First-principles data

RbIF6 (space group R-3); r2SCAN+D3(BJ)-ATM; unit-cell volume (hexagonal axes, 24 atoms) 396.1 Å³
Ta4AlC3 (space group P63/mmc); r2SCAN+D3; unit-cell volume (16 atoms) 201.1 Å³
BeZnSe2 (space group Pmn21); HSEsol; unit-cell volume 310.6 Å³; number of formula units Z 4
Mn7SrO12 (space group Im-3); r2SCAN+U; unit-cell volume (40 atoms) 409.6 Å³; volume per atom 10.24 Å³
C6H9N3S2 (space group P21); r2SCAN+rVV10+SOC; unit-cell volume 458.3 Å³; number of formula units Z 2
Pb6AgBa (space group P4/mmm); PET-MAD-S 1.6 (machine-learned potential); unit-cell volume (Z = 1) 271.4 Å³
TiNiAl5 (space group Cm); HSEsol; unit-cell volume (14 atoms) 210.0 Å³; volume per atom 15.00 Å³
AcH2I (space group P-3m1); r2SCAN+rVV10; unit-cell volume 183.8 Å³; number of atoms in the cell 8
LiP5 (space group Cmc21); DFT (r2SCAN); unit-cell volume (Z = 4) 517.4 Å³; volume per atom 21.56 Å³
ZrYSb (space group P4/nmm); hybrid DFT (HSE06); unit-cell volume 151.7 Å³; number of atoms in the cell 6
Zn8Au5Pt (space group I-4); DFT (r2SCAN); unit-cell volume (28 atoms) 454.4 Å³
ZrCu (space group Cmcm); DFT (r2SCAN); unit-cell volume 139.3 Å³; number of atoms in the cell 8; volume per atom 17.41 Å³
CdTl4I6 (space group P4/mnc); rVV10; unit-cell volume 833.6 Å³; number of atoms in the cell 22; volume per atom 37.89 Å³
zinc selenite (space group Pbca); SCAN; unit-cell volume (40 atoms) 534.4 Å³
B4AsP3 (space group Cm); GFN1-xTB (tight binding); unit-cell volume 196.2 Å³; number of formula units Z 2; volume per atom 12.26 Å³
AlKS2 (space group P212121); HSEsol; unit-cell volume 391.0 Å³; number of formula units Z 4; volume per atom 24.44 Å³
YLi3As2 (space group P-3m1); r2SCAN+SOC; unit-cell volume (6 atoms) 104.7 Å³
Ti2Hf4C3N3 (space group Pm); PET-OMAD-S (machine-learned potential); unit-cell volume 133.6 Å³; number of atoms in the cell 12; volume per atom 11.13 Å³
WSn2S5Se (space group Cm); r2SCAN+rVV10; unit-cell volume 406.4 Å³; number of formula units Z 2; volume per atom 22.58 Å³
Li3Ti2V3FeCo4Ge5 (space group Imm2); r2SCAN+rVV10; unit-cell volume (Z = 2) 445.7 Å³
ReRb2CsO4 (space group I-4); DFT-PBEsol; unit-cell volume 345.3 Å³; number of atoms in the cell 16; volume per atom 21.58 Å³
UAs2 (space group P4/nmm); MS2; unit-cell volume (6 atoms) 123.1 Å³; volume per atom 20.51 Å³
GeSi3C3Sn (space group Pm); DFT-PBEsol; unit-cell volume (Z = 1) 120.2 Å³
Ti2PbSrO6 (space group I-42m); RPBE (remark: doubtful); unit-cell volume (Z = 2) 253.8 Å³; volume per atom 12.69 Å³
Ir2Fe3Ti4Sb3 (space group R3m); DFT (r2SCAN); unit-cell volume (hexagonal axes) 599.4 Å³; number of atoms in the cell 36; volume per atom 16.65 Å³
Zn2NiLa (space group Cmmm); MACE-MPA-0 (machine-learned potential); unit-cell volume 319.6 Å³; number of atoms in the cell 16
OsSn7Zn8Cu8Ag8Se32 (space group I-4); HSEsol; unit-cell volume (Z = 2) 3050 Å³
Pb4SnS5 (space group R-3m); PET-OMAD-S (machine-learned potential); unit-cell volume (hexagonal axes) 758.9 Å³; number of formula units Z 3
MnNd2As2 (space group Cmcm); DFT-PBE; unit-cell volume 476.0 Å³; number of formula units Z 4
Sc6Co3AsP2 (space group C2); DFT-PBEsol; unit-cell volume 390.6 Å³; number of formula units Z 2; volume per atom 16.27 Å³
GaIn3P4 (space group R3m); MACE-MPA-0 (machine-learned potential); unit-cell volume (hexagonal axes) 607.7 Å³; number of atoms in the cell 24; volume per atom 25.32 Å³
CaSF (space group C2/m); hybrid DFT (HSE06); unit-cell volume 228.0 Å³; number of formula units Z 4